{"formula": "PbF₂", "sg": "P4₁2₁2", "xc": "PET-OMAD-S (machine-learned potential)", "cell volume (Z = 4) [Å³]": 214.8}
{"formula": "SiSn", "sg": "F4̄3m", "xc": "GFN1-xTB (tight binding)", "cell volume [Å³]": 219.7, "number of formula units Z": 4, "volume per atom [Å³]": 27.46}
{"formula": "Cs₃Mo₂Br₉", "sg": "R3m", "xc": "r²SCAN+U", "cell volume (hexagonal axes, 42 atoms) [Å³]": 1491}
{"formula": "Sr₄AgSn₈", "sg": "Pmm2", "xc": "r2SCAN meta-GGA", "cell volume (13 atoms) [Å³]": 408.7}
{"formula": "Ir₂AgZn₄", "sg": "Cmmm", "xc": "r2SCAN meta-GGA", "cell volume [Å³]": 213.8, "number of atoms in the cell": 14, "volume per atom [Å³]": 15.27}
{"formula": "AlPSe3", "sg": "C2/m", "xc": "MACE-MPA-0+D3(BJ) (machine-learned potential)", "cell volume (Z = 4) [Å³]": 510.4}
{"formula": "SnSi₇", "sg": "Amm2", "xc": "PET-OMat-S (machine-learned potential)", "cell volume [Å³]": 353.3, "number of formula units Z": 2, "volume per atom [Å³]": 22.08}
{"formula": "CuHg2AlTe3Se", "sg": "Pc", "xc": "r2SCAN meta-GGA", "cell volume (Z = 2) [Å³]": 474.5}
{"formula": "Li5ReO6", "sg": "C2/m", "xc": "r²SCAN+rVV10", "cell volume [Å³]": 202.1, "number of formula units Z": 2}
{"formula": "BaNi₂Ga₂", "sg": "Cmcm", "xc": "r²SCAN+rVV10", "cell volume (Z = 4) [Å³]": 410.0, "volume per atom [Å³]": 20.50}
{"formula": "Ba₂Fe₂O₇", "sg": "Fd3̄m", "xc": "PET-OMat-S (machine-learned potential)", "cell volume (Z = 8) [Å³]": 1292, "volume per atom [Å³]": 14.68}
{"formula": "NaVWO6", "sg": "P-1", "xc": "r2SCAN meta-GGA", "cell volume (18 atoms) [Å³]": 231.7}
{"formula": "TiO(SO₄)", "sg": "Cmc2₁", "xc": "r²SCAN+D4", "cell volume (Z = 4) [Å³]": 375.2, "volume per atom [Å³]": 13.40}
{"formula": "Y4Zn3Ga", "sg": "R-3m", "xc": "r2SCAN meta-GGA", "cell volume (hexagonal axes) [Å³]": 544.1, "number of atoms in the cell": 24}
{"formula": "TiTaRe2", "sg": "Fm-3m", "xc": "DFT (PBE)", "cell volume [Å³]": 253.2, "number of atoms in the cell": 16}
{"formula": "Sc2Pt9Ga", "sg": "P4/mmm", "xc": "DFT (PBEsol)", "cell volume [Å³]": 182.3, "number of atoms in the cell": 12}
{"formula": "monoclinic KClO₃", "xc": "rVV10", "cell volume [Å³]": 168.3, "number of formula units Z": 2}
{"formula": "Ru₂N", "sg": "R3̄m", "xc": "MACE-MPA-0 (machine-learned potential)", "cell volume (hexagonal axes) [Å³]": 101.2, "number of atoms in the cell": 9}
{"formula": "RuCo2Al3", "sg": "P4/mmm", "xc": "DFT (PBEsol)", "cell volume [Å³]": 71.73, "number of formula units Z": 1, "volume per atom [Å³]": 11.96}
{"formula": "KLi₆TaO₆", "sg": "R3̄m", "xc": "r2SCAN meta-GGA", "cell volume (hexagonal axes) [Å³]": 417.5, "number of formula units Z": 3, "volume per atom [Å³]": 9.940}
{"formula": "La₂Pd₄Ga₃Si", "sg": "P4̄m2", "xc": "DFT (PBEsol)", "cell volume [Å³]": 188.1, "number of formula units Z": 1, "volume per atom [Å³]": 18.81}
{"formula": "MgAgP", "sg": "P4/nmm", "xc": "BEEF-vdW", "cell volume (6 atoms) [Å³]": 109.0}
{"formula": "YMn₇O₁₂", "sg": "Im3̄", "xc": "r²SCAN+U", "cell volume [Å³]": 410.8, "number of formula units Z": 2}
{"formula": "LiAgCl2", "sg": "P4/mmm", "xc": "DFT (PBEsol)", "cell volume (Z = 1) [Å³]": 76.14, "volume per atom [Å³]": 19.04}